Calculations on Tl$_4$SnS$_3$ (space group P2$_1$/c) with r²SCAN+rVV10 yield a magnetic moment per formula unit of 0.00 μB.
With r²SCAN+rVV10, we obtain for NbVS$_4$Cl$_4$ (space group C2) a magnetic moment per formula unit of 0.00 μB.
Calculations on VSn3S8 (space group P2/m) with r2SCAN meta-GGA (remark: another spin order may be lower) yield a magnetic moment of 1.01 μB per formula unit.
Calculations on Ba$_2$CrTiO$_6$ (space group I4/mmm) with r²SCAN+U yield a net magnetic moment per f.u. of 0.00 Bohr magnetons.
With r2SCAN meta-GGA, we obtain for Hf6MnZn5 (space group Immm) a total magnetic moment of 0.00 μB per formula unit.
Calculations on 2H-molybdenum diselenide with r2SCAN meta-GGA yield a total magnetic moment of 0.00 μB per formula unit.
With r2SCAN meta-GGA, we obtain for Zr$_2$FeNi$_3$ (space group R$\bar{3}$m) a total magnetic moment per formula unit of 2.53 μB.
With r2SCAN meta-GGA, we obtain for EuCa$_2$SnPb$_3$ (space group C2/c) (remark: another spin order may be lower) a magnetic moment per formula unit of 7.00 μB.